formula & space group & functional & result \\
\hline
Bi$_4$Zn$_2$Ca$_3$ & C2/m, monoclinic & r2SCAN+rVV10 & cell volume V 502.9 Å³; number of atoms in the cell 18 \\
NaH2N & I-4 & MACE-MPA-0 (machine-learned potential) & cell volume V (32 atoms) 408.6 Å³; volume per atom 12.77 Å³ \\
SrCaSn & Pnma & DFT (PBE) & volume of the conventional unit cell 424.3 Å³; number of formula units Z 4 \\
NbPb$_2$BiO$_6$ & P4/mmm, tetragonal & DFT (PBEsol) & cell volume 148.8 Å³; number of formula units Z 1 \\
Cs$_{2}$SrFeBr$_{6}$ & C2/m, No. 12 & r2SCAN+U+rVV10 & unit cell volume 712.2 Å³; number of atoms in the cell 20 \\
AlOCl & Pmmn & optB88-vdW & unit-cell volume (Z = 2) 90.06 Å³; volume per atom 15.01 Å³ \\
HfSnPb$_2$O$_6$ & R3m, rhombohedral & MACE-MPA-0 (machine-learned potential) & unit cell volume (hexagonal axes) 434.0 Å³; number of atoms in the cell 30 \\
Cd4ZnS2Se3 & Imm2 & Stillinger-Weber (force field) & volume of the unit cell (20 atoms) 509.5 Å³ \\
Ni$_4$B$_3$ & Pnma, orthorhombic & revPBE+D3 & unit cell volume (Z = 4) 226.2 Å³ \\
Al$_4$MgLa & P6/mmm, hexagonal & r2SCAN meta-GGA & unit cell volume (6 atoms) 127.7 Å³ \\
Sn$_2$NaCsSe$_5$ & C2, monoclinic & r2SCAN+rVV10 & unit cell volume 1094 Å³; number of atoms in the cell 36 \\
AlMnLi$_2$N$_4$ & Pc, monoclinic & r2SCAN meta-GGA & cell volume V (Z = 2) 172.0 Å³ \\